Simulation summary

Q: What does DFT (PBE) give for Sm4Cr5Fe3 (P63/mmc, hexagonal)?
A: The cell volume is 422.6 Å³ and the number of atoms in the cell is 24.

Task: estimate the CHGNet 0.3.0 (machine-learned potential) result for Cs2LiMoF6 (Fm-3m, cubic).
Answer: cell volume (Z = 4) 696.9 Å³

Q: What does r2SCAN+rVV10 give for AuTaWTe5 (P2/m, monoclinic)?
A: The volume of the unit cell (80 atoms) is 2130 Å³.

Task: estimate the DFT (r2SCAN) result for ZnSiF6 (R-3, rhombohedral).
Answer: cell volume (hexagonal axes) 265.0 Å³ and number of atoms in the cell 24

Task: estimate the DFT (r2SCAN) result for MgCo7Pd24 (Pm-3m, cubic).
Answer: conventional cell volume 458.2 Å³ and number of formula units Z 1

Q: What does PET-OMat-S+D3(BJ) (machine-learned potential) give for hexagonal GaN?
A: The conventional cell volume is 46.06 Å³ and the number of formula units Z is 2.

Task: estimate the HSE12s result for Ti4PN2S (P-6m2).
Answer: unit cell volume (8 atoms) 94.47 Å³

Q: What does PET-OMat-S (machine-learned potential) give for ReMoO6 (P2/m)?
A: The volume of the unit cell (24 atoms) is 364.3 Å³.

Q: What does SevenNet-0 (machine-learned potential) give for zinc-blende SiGe (F-43m, cubic)?
A: The volume of the conventional unit cell is 175.3 Å³ and the number of atoms in the cell is 8.

Q: What does DFT (r2SCAN) give for LuHg3 (Cmcm)?
A: The cell volume (Z = 4) is 361.0 Å³.

Task: estimate the DFT-LDA result for Mn2CoGe (F-43m).
Answer: unit cell volume (Z = 4) 175.4 Å³

Task: estimate the DFT (r2SCAN) result for Ba2FeF6 (I4/mmm, tetragonal).
Answer: volume of the conventional unit cell 274.1 Å³ and number of atoms in the cell 18

Task: estimate the DFT (PBEsol) result for anti-Ruddlesden-Popper Ca4Sb2O (I4/mmm).
Answer: cell volume V (14 atoms) 348.8 Å³

Q: What does r2SCAN+rVV10 give for TlGa2AsSe6 (P1, triclinic)?
A: The volume of the unit cell (Z = 1) is 266.3 Å³.

Task: estimate the OFR2 result for NaRbAu2 (P4/mmm, tetragonal).
Answer: unit-cell volume 104.4 Å³ and number of atoms in the cell 4

Task: estimate the DFT (PBEsol) result for CuAgCdSiSe2Te2 (P1, triclinic).
Answer: conventional cell volume (8 atoms) 207.5 Å³

Task: estimate the SevenNet-l3i5 (machine-learned potential) result for MgSnSi2O7 (C2, monoclinic).
Answer: unit cell volume (Z = 2) 256.0 Å³ and volume per atom 11.64 Å³

Q: What does DFT (r2SCAN) give for Mg3Ag7In2 (I4/mmm)?
A: The unit cell volume is 439.9 Å³ and the number of formula units Z is 2.

Q: What does DFT (r2SCAN) give for Mg4HgS5 (I4/m)?
A: The unit-cell volume (20 atoms) is 369.2 Å³ and the volume per atom is 18.46 Å³.

Task: estimate the DFT (PBEsol) result for YInCu2Sn2S6 (C2, monoclinic).
Answer: conventional cell volume 487.1 Å³ and number of formula units Z 2

Task: estimate the DFT-LDA result for BS (R3m, rhombohedral).
Answer: conventional cell volume (hexagonal axes, 12 atoms) 158.2 Å³

Q: What does optB88-vdW give for Cu2Ga2S5 (P-3m1, trigonal)?
A: The unit-cell volume (9 atoms) is 174.1 Å³ and the volume per atom is 19.35 Å³.

Task: estimate the DFT (r2SCAN) result for Mg2Ni3In (R-3m, rhombohedral).
Answer: volume of the unit cell (hexagonal axes) 270.5 Å³, number of atoms in the cell 18 and volume per atom 15.03 Å³

Task: estimate the DFT (PBEsol) result for ZrMoN2 (P-6m2).
Answer: cell volume V (Z = 1) 43.48 Å³

Task: estimate the PET-MAD-S 1.6 (machine-learned potential) result for Y4Se5S (P-1, triclinic).
Answer: unit cell volume 281.3 Å³ and number of formula units Z 1

Task: estimate the vdW-DF2 result for InBr (Cmcm, orthorhombic).
Answer: cell volume (Z = 4) 306.2 Å³

Q: What does PET-OMAD-S (machine-learned potential) give for Ca2GaPb (Amm2)?
A: The unit cell volume (8 atoms) is 225.6 Å³ and the volume per atom is 28.20 Å³.

Q: What does DFT (r2SCAN) give for NaTi2(AsO4)3 (R-3c)?
A: The unit cell volume (hexagonal axes, Z = 6) is 1516 Å³.

Task: estimate the r2SCAN+U result for Ni2PtO4 (Imma).
Answer: unit cell volume 307.4 Å³ and number of atoms in the cell 28

Q: What does DFT (PBE) give for CsKPdBr4 (Pmmm)?
A: The cell volume (7 atoms) is 283.0 Å³.

Task: estimate the hybrid DFT (HSE06) result for Ag3NSeO3 (R3c, rhombohedral).
Answer: unit-cell volume (hexagonal axes) 754.1 Å³ and number of atoms in the cell 48

Q: What does DFT (PBEsol) give for Zr6BiSb2O6 (Fmmm, orthorhombic) (remark: doubtful: it relaxed to a cell whose proportions differ from the given one's by over 8%)?
A: The volume of the unit cell is 930.3 Å³ and the number of atoms in the cell is 60.